DFT results

ScF3 (scandium fluoride) [No. 221] was studied in r2SCAN+SOC, where its volume of the unit cell equals 66.04 Å³ and its number of atoms in the cell equals 4.

Within MACE-MPA-0 (machine-learned potential), Pb2ScTaO6 (lead scandium tantalate) [No. 25] is found to have a unit cell volume (Z = 1) of 142.4 Å³ and a volume per atom of 14.24 Å³.

Within WC, AgAl5 [No. 47] is found to have a unit cell volume of 98.08 Å³ and a number of formula units Z of 1.

Ru21B6Sn2 [Fm-3m] was studied in DFT (r2SCAN), where its volume of the unit cell (Z = 4) equals 1455 Å³.